Calculated properties

Compound, Symmetry, Case, Method, Theoretical Kane parameter Ep for the transition across the lowest direct bandgap [eV]
Rb2Te2, Pbam, -, r2SCAN+rVV10, 0.00
Al5GaTe9, Cm, "gap: HSE06, wavelength: 589, thickness: 500", r2SCAN, 0.06